Computed values

According to r²SCAN+rVV10, trigonal Ge₃TeSe₂(112̄0) surface in P3m1, trigonal (remark: a learned potential puts a cut that couldn't be used 0.06 J/m² lower) has a surface electron affinity (semilocal DFT) of 4.14 eV and a surface semilocal IP of 4.72 eV.
At the r²SCAN level, the (100) surface of LaAsO4 in I41/amd shows a surface electron affinity (semilocal DFT) of 2.88 eV and a surface semilocal IP of 7.80 eV.